r2SCAN gives CdHgO2 (C2/m, No. 12) a mean phonon frequency (Hg) of 94 cm-1, a mean phonon frequency (Cd) of 128 cm-1 and a mean phonon frequency (O) of 391 cm-1.
r2SCAN predicts that Cu2GeS2Te2Zn (C2, No. 5) has a mean phonon frequency (Cu) of 121 cm-1, a mean phonon frequency (Zn) of 135 cm-1, a mean phonon frequency (Ge) of 184 cm-1, a mean phonon frequency (Te) of 120 cm-1 and a mean phonon frequency (S) of 261 cm-1.
r2SCAN predicts that NaO6RhSr3 (R-3c, No. 167) has a mean phonon frequency (Na) of 230 cm-1, a mean phonon frequency (Sr) of 140 cm-1, a mean phonon frequency (Rh) of 261 cm-1 and a mean phonon frequency (O) of 371 cm-1.
r2SCAN gives H6K2LiN3 (P42/m, No. 84) a mean phonon frequency (K) of 119 cm-1, a mean phonon frequency (Li) of 371 cm-1, a mean phonon frequency (N) of 376 cm-1 and a mean phonon frequency (H) of 1522 cm-1.